Computed values

We ran Meep, on r²SCAN with the gap of HSE06 on ScYN₂ (space group R-3m) and found that its wire grid's extinction ratio at 193 nm is 37.8 dB and its wire grid's transmittance at 193 nm is 21 %.